Calculated properties

compound & space group & functional & r2SCAN Sommerfeld coefficient [mJ/(mol K²)] \\
\hline
Pt2PdSi & Cmcm & r2SCAN with the coupling to phonons & 5.56 \\
Mo$_7$Ti & P4/mmm & r2SCAN with the coupling to phonons & 11.60 \\
SnPt$_6$Ti & Fm$\bar{3}$m & r2SCAN with the coupling to phonons & 4.63 \\
NbTi$_3$N$_4$ & Pm$\bar{3}$m & r2SCAN with the coupling to phonons & 17.87 \\